Calculated properties

crystal & method & valence band offset E$_v$(film) − E$_v$(substrate) [eV] & conduction band offset E$_c$(film) − E$_c$(substrate) [eV] \\
\hline
film of rhombohedral Sr$_3$P$_2$O$_8$ (01$\bar{1}$2) on monoclinic TaON (100) & r²SCAN+rVV10 with HSE06 band edges & -0.276 & 4.18 \\